Calculated properties

B$_2$Mg$_3$Rh$_5$ (P4/mbm) was studied in r2SCAN meta-GGA, where its Rh 4d orbital occupancy per atom equals 8.5, its normalized first moment of the occupied Rh 4d projected density of states about E$_F$ equals -2.58 eV, its B 2p orbital occupancy per atom equals 2.4 and its normalized first moment of the occupied B 2p projected density of states about E$_F$ equals -4.51 eV.